TiPdAl5 in P4/mmm
functional: SG4
unit cell volume (7 atoms): 113.0 Å³

SiPdGe in P4/nmm
functional: PET-OMAD-S (machine-learned potential)
unit cell volume (Z = 2): 95.40 Å³
volume per atom: 15.90 Å³

SrTaSO7 in P1, no. 1
functional: DFT-r2SCAN
unit cell volume (Z = 8): 1086 Å³

VSnTe4 in P3m1, no. 156
functional: PBE+D3(BJ)
conventional cell volume (Z = 1): 166.0 Å³